crystal & symmetry & case & method & remark & result \\
\hline
Ba2PdF6 & Cmce, no. 64 & n-type carriers & HSE06 + SOC & The electrons are so heavy that they may hop rather than move in bands, which the calculation assumes & largest ratio of power factor to scattering time at 300 K 4.6 ×10¹⁰ W/(m K² s); largest ratio of power factor to scattering time at 600 K 3.0 ×10¹⁰ W/(m K² s); largest ratio of power factor to scattering time at 900 K 2.1 ×10¹⁰ W/(m K² s) \\
Ta3W3Mo & R3m & (11-20) surface, 11.3 Å film & PBEsol & - & workfunction 4.78 eV \\
Hf2Zr2Ti3 & C2/m, no. 12 & - & r2SCAN & - & DOS at the Fermi level (SOC included) 1.11 per eV per atom; SOC-corrected cohesive energy 5.22 eV atom⁻¹ \\
Nb3CrRu2 & Cmmm, no. 65 & - & r2SCAN & - & average imaginary part of the interband relative permittivity (800–2500 nm) 47 \\
BaSr2Bi2 & P-3m1, no. 164 & free holes & r2SCAN + SOC & The undoped crystal's own electrons and holes change the coefficient by 10 μV/K or more up to 10¹⁸ per cm³ at 900 K, and the second set's often at heavier doping and lower temperature too. Those values hang on the gap, and on giving electrons and holes the same relaxation time. r2SCAN usually makes a gap too narrow. HSE06 gives these bands a gap of 1.01 eV & largest ratio of power factor to scattering time at 600 K 15 ×10¹⁰ W/(m K² s); largest ratio of power factor to scattering time at 900 K 20 ×10¹⁰ W/(m K² s) \\
CaLaLuZn & I4/mmm, no. 139 & - & PET-OMat-S (machine-learned potential) & - & frequency of the lowest Γ-point optical mode (negative values denote imaginary frequencies) 54.25 cm-1 \\
LuCu3O6 & C2/m, no. 12 & - & r2SCAN & - & G-modulus 55 GPa; modulus of elasticity 145 GPa \\
InGa2BAs4 & R3m, no. 160 & -0.8% biaxial strain in the (0001) plane & PET-MAD-S 1.6 (machine-learned potential) & - & strain-induced change in total energy 1.233 meV per atom; average in-plane stress (tensile positive) -1.160 GPa \\
C15 SrPt2 & - & - & PBEsol + SOC & - & SC gap 0.075 meV; superconducting London penetration depth 59 nm; coherence length 760 nm; renormalized Sommerfeld coefficient γ_0(1 + λ_ep) 7.9 mJ/(K² mol of formula units); total density of states at E_F (spin up + spin down) 0.77 per eV per atom; intraband plasma frequency Ω_p 4.0 eV \\
Co2(OH)3Cl & C2/m, no. 12 & at 300 K & r2SCAN+U & - & wavenumber below which modes carry 50% of the heat in a polycrystal with 100 nm grains 70 cm-1; wavenumber below which modes carry 90% of the heat in a polycrystal with 100 nm grains 193 cm-1 \\
Zr6CoZn2 & P-62m, no. 189 & - & r2SCAN & metallic, and in good metals electrons carry most of the heat & bulk/shear modulus ratio 2.69; longitudinal wave speed c_L 4.74 km s⁻¹; shear sound velocity 2.36 km s⁻¹; Debye velocity 2.65 km s⁻¹; Debye temperature T_D 293 K; minimum lattice thermal conductivity 0.72 W/mK \\
SrYAuS3 & Cmcm & - & MACE-MPA-0 (machine-learned potential) & - & frequency of the lowest Γ-point optical mode (negative values denote imaginary frequencies) 22.58 cm-1 \\
LaPd2Sn & P63/mmc, no. 194 & - & r2SCAN & - & DOS at the Fermi level 0.60 per eV per atom \\
In5Ga3Se7S & P3m1 & +0.8% biaxial strain in the (0001) plane & HSE06+D3 & - & mean atomic volume 28.1 Å³ per atom \\
K3Ce2YO6 & C2/m & - & HSE06 & - & maximum absolute site-projected moment within Ce spheres 0.93 μ_B \\
La2Ir3Al5 & Ibam, no. 72 & - & r2SCAN & - & small-sphere absorption in water over the 400–700 nm range 15 μm²/μm³; small-sphere absorption in water over the 700–1350 nm range 6.2 μm²/μm³ \\
ZrTi2Co & P4/mmm, no. 123 & - & r2SCAN & - & unscreened plasma energy of the conduction electrons 4.13 eV; lowest unscreened intraband plasma energy over electric-field directions 3.58 eV; energy of the lowest plasmon mode 16.20 eV; localized surface plasmon resonance quality factor −ε_1/ε_2 at 633 nm 0.02; solar absorptivity of the opaque material 39 %; luminous transmittance of a 10 nm thick film 19 % \\
BaAu2Si2 & I4/mmm, no. 139 & - & r2SCAN & - & calculated band gap including spin-orbit coupling 0.00 eV \\
NaGaSn2F8 & P-1, no. 2 & - & r2SCAN & - & n-type DOS effective mass 1.7 mₑ; N_c at 300 K 5.6e+19 per cm³; energy separation between the two lowest conduction bands 0.15 eV; valence-band hole effective mass 1.4 mₑ; m_h* (DOS) 2.6 mₑ; hole effective density of states (Nv) at 300 K 1e+20 per cm³ \\
C2H6Hg2O6S2 & C2/c, no. 15 & at 6 GPa & rVV10 & - & electron effective mass m* 0.69 mₑ \\
MgScPtZn & F-43m, no. 216 & - & LDA & - & mean atomic volume 16.2 Å³ per atom \\
ZnBe2S3 & Fdd2, no. 43 & - & r2SCAN & - & bulk modulus K 90 GPa \\
Sc2Mg3Ge & Pm, no. 6 & - & PBEsol & doubtful: it relaxed to a cell whose proportions differ from the given one's by over 8% & mean atomic volume 20.5 Å³ per atom \\
HfTiCo2Ir2Ga2 & P-4m2 & - & r2SCAN & - & 5d orbital population per Hf atom (occupied states) 3.1; occupied Hf 5d band center relative to the Fermi level -3.36 eV; 3d orbital population per Ti atom (occupied states) 2.9; occupied Ti 3d band center relative to the Fermi level -2.63 eV; 3d orbital population per Co atom (occupied states) 7.8; occupied Co 3d band center relative to the Fermi level -2.24 eV \\
TlScMo2O8 & P-3m1, no. 164 & - & r2SCAN & - & main component V_zz of the EFG tensor at Tl -10.6 ×10²¹ V/m²; electric field gradient asymmetry η at the thallium nucleus 0.00; main component V_zz of the EFG tensor at Sc -0.89 ×10²¹ V/m²; electric field gradient asymmetry η at the scandium nucleus 0.00; size of the Sc NMR quadrupolar coupling C_Q 4.72 MHz; frequency of the uppermost Sc NQR line 1.01 MHz \\
Mg6ZrO8 & Fm-3m & - & G0W0+BSE & - & ground-state direct-exciton binding energy 1.843 eV; lowest dipole-allowed exciton energy 5.756 eV; BSE refractive index at 589 nm 1.787 \\
MgMnGa2O6 & R3 & at 300 K & r2SCAN+U & - & percentage ratio of third-order to harmonic forces under classical thermal sampling 13; percent of heat-carrying phonon scattering due to four-phonon processes 4; coherence contribution to lattice thermal conductivity in percent 3 \\
SrAg10Zn2 & Fmmm & - & r2SCAN & - & ρλ along the worst axis 15.5 ×10⁻¹⁶ Ω m² \\
Y3BiS6 & R-3, no. 148 & at 300 K & r2SCAN+rVV10 & - & wavenumber below which vibrational modes carry 50% of the heat current 32 cm-1; wavenumber below which vibrational modes carry 90% of the heat current 110 cm-1 \\
SrTm2O4 & Pnma & (100) surface, ending in half a plane of Sr over O, O, Tm2O, O, O, Tm2O, O, O, 2 Sr and O, from the bulk band edges & HSE06 & 4f levels left out & surface ionization energy 4.82 eV \\
Ba2CuCl6 & P21/c, no. 14 & - & r2SCAN+rVV10 & - & calculated min. direct gap 1.16 eV \\
NiC4N6 & P42/mnm & Ga substituting for C, 1 in 16 & r2SCAN & - & net magnetic moment of the simulation cell (spin only) 7 μ_B; largest atomic spin magnetic moment 1.683 μ_B \\